{"compound": "AlLaSi2", "space_group": "P-3m1", "method": "DFT (r2SCAN)", "F_vib(50 K) [meV per atom]": 41, "F_vib(100 K) [meV per atom]": 38, "F_vib(200 K) [meV per atom]": 24, "F_vib(298 K) [meV per atom]": 0.0, "F_vib(600 K) [meV per atom]": -115, "F_vib(1000 K) [meV per atom]": -326}
{"compound": "HfGeTe", "space_group": "P4/nmm", "method": "r2SCAN+rVV10", "F_vib(50 K) [meV per atom]": 26, "F_vib(100 K) [meV per atom]": 21, "F_vib(200 K) [meV per atom]": 0.0, "F_vib(298 K) [meV per atom]": -33, "F_vib(600 K) [meV per atom]": -177, "F_vib(1000 K) [meV per atom]": -427}
{"compound": "La6O8Se", "space_group": "R-3", "method": "DFT (r2SCAN)", "F_vib(50 K) [meV per atom]": 43, "F_vib(100 K) [meV per atom]": 40, "F_vib(200 K) [meV per atom]": 25, "F_vib(298 K) [meV per atom]": 1, "F_vib(600 K) [meV per atom]": -115, "F_vib(1000 K) [meV per atom]": -326}
{"compound": "VSrTeO6", "space_group": "P-31c", "method": "DFT (r2SCAN)", "F_vib(50 K) [meV per atom]": 69, "F_vib(100 K) [meV per atom]": 67, "F_vib(200 K) [meV per atom]": 58, "F_vib(298 K) [meV per atom]": 41, "F_vib(600 K) [meV per atom]": -45, "F_vib(1000 K) [meV per atom]": -215}